Simulation summary

[rVV10] C7H6IN3O4S2 (space group P1, #1): unit cell volume (Z = 1) = 272.0 Å³
[HSE06 hybrid DFT] Ca2NbIrO6 (space group Fm-3m): unit cell volume (Z = 4) = 490.5 Å³, volume per atom = 12.26 Å³
[GGA-PBEsol] CaMgYZn (space group F-43m, #216): unit cell volume = 399.8 Å³, number of atoms in the cell = 16
[DFT-LDA] C12H12Cl12 (space group P-1, #2): unit cell volume (36 atoms) = 455.6 Å³, volume per atom = 12.65 Å³
[DFT-LDA] GaAl5As6 (space group C222, #21): unit cell volume = 535.9 Å³, number of formula units Z = 2
[HSE06 hybrid DFT] Zr2Sn (space group I4/mcm, #140): unit cell volume (12 atoms) = 272.5 Å³
[GGA-PBEsol] Ca2Mn3O8 (space group C2/m, #12): unit cell volume = 294.8 Å³, number of atoms in the cell = 26
[DFT-LDA] θ-aluminum oxide: unit cell volume (20 atoms) = 182.4 Å³
[GGA-PBEsol] LuLaTa2O8 (space group P2, #3): unit cell volume = 151.2 Å³, number of atoms in the cell = 12, volume per atom = 12.60 Å³
[r2SCAN meta-GGA] ScGaO3 (space group Cm, #8): unit cell volume (Z = 4) = 224.7 Å³
[r2SCAN+rVV10] Fe7Sn7F34 (space group C2/m) (remark: not the ground state): unit cell volume = 1326 Å³, number of atoms in the cell = 96
[r2SCAN+rVV10] Zr2NbMoHg (space group I4mm, #107): unit cell volume = 196.1 Å³, number of atoms in the cell = 10, volume per atom = 19.61 Å³
[PBE+D3(BJ)] Mo2S3Te (space group Imm2, #44): unit cell volume = 460.0 Å³, number of formula units Z = 4, volume per atom = 19.16 Å³
[r2SCAN meta-GGA] KScOsO6 (space group F-43m, #216): unit cell volume = 488.2 Å³, number of formula units Z = 4
[r2SCAN meta-GGA] Sr2NiSi3 (space group P6/mmm, #191): unit cell volume (Z = 2) = 265.9 Å³, volume per atom = 22.16 Å³
[GGA-PBEsol] BaPdNiGa (space group R3m, #160): unit cell volume (hexagonal axes, 12 atoms) = 259.7 Å³